First-principles data

Crystal	Space group	Method	Remark	Result
InTi5Se2S6	C2/m	r2SCAN meta-GGA	-	elastic stiffness C46 8.3 GPa
Au6Ga	R-3	r2SCAN meta-GGA	elastically unstable	elastic stiffness C11 176 GPa; elastic stiffness C12 128 GPa; elastic stiffness C13 103 GPa; elastic stiffness C33 137 GPa; elastic stiffness C44 -6.1 GPa; elastic stiffness C14 21.5 GPa
pyrochlore Cd2Ta2O7	-	r2SCAN meta-GGA	-	elastic stiffness C11 290 GPa; elastic stiffness C12 117 GPa; elastic stiffness C44 99.2 GPa
Sr2CuIrO6	I4/m	r2SCAN meta-GGA	-	elastic stiffness C11 256 GPa; elastic stiffness C12 94.9 GPa; elastic stiffness C13 102 GPa; elastic stiffness C33 168 GPa; elastic stiffness C44 43.8 GPa; elastic stiffness C66 73.9 GPa
BaLaCoO4	Cm	r2SCAN+U	-	elastic stiffness C11 215 GPa; elastic stiffness C12 72.5 GPa; elastic stiffness C13 105 GPa; elastic stiffness C22 217 GPa; elastic stiffness C23 103 GPa; elastic stiffness C33 176 GPa
Na3LiMn2O6	C2/m	r2SCAN+U	-	elastic stiffness C44 69.3 GPa; elastic stiffness C55 70.5 GPa; elastic stiffness C66 99.4 GPa; elastic stiffness C15 -8.7 GPa; elastic stiffness C25 13.0 GPa; elastic stiffness C35 3.0 GPa
KBa3IrO6	R-3c	r2SCAN meta-GGA	-	elastic stiffness C11 135 GPa; elastic stiffness C12 63.6 GPa; elastic stiffness C13 47.6 GPa; elastic stiffness C33 137 GPa; elastic stiffness C44 39.5 GPa; elastic stiffness C14 -3.2 GPa
La6AlSi2	Immm	r2SCAN meta-GGA	-	elastic stiffness C11 70.5 GPa; elastic stiffness C12 24.5 GPa; elastic stiffness C13 29.1 GPa; elastic stiffness C22 79.3 GPa; elastic stiffness C23 26.2 GPa; elastic stiffness C33 65.0 GPa
Zn2Se3O8	C2/c	r2SCAN meta-GGA	elastically unstable	elastic stiffness C11 41.4 GPa; elastic stiffness C12 35.9 GPa; elastic stiffness C13 26.3 GPa; elastic stiffness C22 87.6 GPa; elastic stiffness C23 25.4 GPa; elastic stiffness C33 70.9 GPa
MnSnSe4	P2/m	r2SCAN+rVV10	-	elastic stiffness C46 -0.3 GPa
Ca2Mg3Rh2	C2/m	r2SCAN meta-GGA	-	elastic stiffness C46 0.7 GPa
C12H13CdCl2N5	P-1	r2SCAN+rVV10	-	elastic stiffness C11 23.3 GPa; elastic stiffness C12 8.7 GPa; elastic stiffness C13 14.6 GPa; elastic stiffness C22 34.7 GPa; elastic stiffness C23 13.4 GPa; elastic stiffness C33 31.4 GPa